Computed values

Within HSE06, CoInTiS3(1 0 -2) surface (space group No. 11) (terminated by S (out of TiS) over Ti (out of TiS) and InS, from the bulk band edges) is found to have a VBM depth below vacuum of 5.51 eV.
BiRhO3 (space group No. 63) (gap: HSE06, wavelength: 589, thickness: 500) was studied in r2SCAN with independent particles and HSE06's gap, where absorption reaches 1 per μm (remark: by direct transitions alone, 0.32 eV above the indirect gap), where its absorption onset (α = 1 μm⁻¹) equals 2.32 eV.
Within r2SCAN, Mn2Co3Si (space group No. 164) is found to have a largest atomic magnetic moment of 3.05 μB, a magnetisation μ_0M of 1.58 T, a spin polarization ratio at the Fermi energy (absolute value) of 100 % and an energetic preference for ferromagnetism over the lowest-lying alternative ordering of 75 meV per magnetic atom.
A sulfur-for-nitrogen substitution in SrMg2N2 (space group No. 164) was studied in HSE06, where its (+1/0) CTL above the VBM equals 2.90 eV and its (+1/0) CTL below the CBM equals 0.01 eV.
Within r2SCAN, Ca2Ru2O7 (space group No. 46) is found to have a B_0 of 158 GPa.
Within r2SCAN, Pd6AuBi (space group No. 225) is found to have a Pd 4d contribution to N(E_F) in states per eV per Pd atom of 0.64, an Au 5d contribution to N(E_F) in states per eV per Au atom of 0.12, a Bi 6s contribution to N(E_F) in states per eV per Bi atom of 0.015 and a Bi 6p contribution to N(E_F) in states per eV per Bi atom of 0.23.
CsIOF4 (space group Pnma) was studied in r2SCAN, where its hole mass along the b-axis equals 9.3 m0 and its m*_h,a equals 20 m0.
Within r2SCAN+rVV10, C9H16N2O3 (space group No. 2) is found to have a single-crystal elastic constant C45 of -4.2 GPa, a single-crystal elastic constant C46 of 0.3 GPa and a single-crystal elastic constant C56 of 0.1 GPa.